Experimentally, CdO (cubic, Fm-3m) has a cohesive energy of 3.1916 eV per atom (0 K). Experimentally, CdO (rock-salt, Fm-3m) has a density of 8.15 g/cm³. At the r2SCAN meta-GGA level, zinc-blende cadmium(II) oxide shows an energy above the convex hull of 93 meV/atom, a cohesive energy (E_coh) of 3.12 eV/atom and a ρ of 6.54 g cm⁻³.
According to r2SCAN meta-GGA, A-type Lu2O3 (space group P-3m1) (at 300 K) has a phonon frequency below which 50% of the heat is carried of 68 cm⁻¹ and a phonon frequency below which 90% of the heat is carried of 375 cm⁻¹.
According to r2SCAN meta-GGA, intermetallic MgZr (space group #129) has a mean Bader effective charge QB of Zr of -0.30 e.
At the GGA-PBEsol level, ZrAuAg4 (space group P6/mmm) (on the lattice of ZrAuZn4) shows a min. optical phonon freq. at Γ (imag. as negative) of -90.71 cm⁻¹.
At the r2SCAN meta-GGA level, intermetallic TiCo₄Zn₃ (space group #139) shows a V/N of 12.1 A^3/atom.
At the r2SCAN+rVV10 level, the potassium magnesium bromide K₂MgBr₄ (space group #65) shows a bulk modulus of 15 GPa.
According to r2SCAN meta-GGA, TaRu3P2 (space group Pmc21) has a D(EF) with spin-orbit interaction of 0.54 per eV per atom and a cohesive energy per atom with spin-orbit coupling (SOC) of 6.08 eV/atom.
According to r2SCAN+D3(BJ), a neutral O monovacancy (site 1 of 4) in LiSb₃O₈ (space group #14) (simulation box of 48 atoms) has a theoretical maximum bandgap in the neighbourhood of the Fermi energy of 2.043 eV and a theoretical occupied-unoccupied gap of 2.043 eV.
According to r2SCAN+rVV10, the rubidium lithium yttrium chloride RbLiYCl₅ (space group #15) has a V/N of 29.1 A^3/atom.
At the r2SCAN+rVV10 level, CuZn(110)/1L GeS shows an ideal work of separation (unrelaxed) of 0.910 J/m^2, an interlayer spacing at the contact of 2.519 angstrom, a contact work function of 4.841 eV and a vacuum level change (sheet-covered minus bare surface) of -0.396 eV.
At the r2SCAN+rVV10 level, a film of Cu₂WS₄(001) (I4̄2m) on HfO₂(100) (P4₂/nmc) shows a work of separation (WoS) of 0.44 J/m^2, a smallest cross-interface atomic separation of 2.93 angstrom and an interfacial dipole energy of -0.24 eV.
According to r2SCAN meta-GGA, HoCd3Pb (space group Cmmm) (remark: 4f moments left out) has a magnetic moment per atom of 0.00 μB per atom.
At the r2SCAN+rVV10 shifted to the HSE06 gap level, Pb2SeS (space group R-3m) shows a theoretical absorption onset relative to the band gap of 0.19 eV, a direct-transition absorption onset at α = 10 × 10⁴ cm⁻¹ of 1.88 eV, a linear absorption coefficient (direct transitions, 589 nm) of 17 per μm and an ideal solar cell efficiency for a 0.5 μm thick absorber with direct absorption only of 21.8 %.
At the r2SCAN and r2SCAN+rVV10 level, CuAu-ordered InAlAs₂ (remark: signs depend on the cell's orientation) shows an electronic EO coefficient r51^el of 2.30 pm/V and an electronic EO coefficient r13^el of 2.31 pm/V.
At the r2SCAN + SOC level, electrons in HfTi3O8 (space group P-1) (remark: The electrons are so heavy that they may hop rather than move in bands, which the calculation assumes) shows a peak τ-scaled power factor σS²/τ at 300 K of 10 ×10¹⁰ W/(m K² s), a peak τ-scaled power factor σS²/τ at 600 K of 16 ×10¹⁰ W/(m K² s) and a peak τ-scaled power factor σS²/τ at 900 K of 16 ×10¹⁰ W/(m K² s).
According to optB88-vdW, intermetallic AuFe₂Zn (space group #123) has a min. optical phonon freq. at Γ (imag. as negative) of 116.9 cm⁻¹.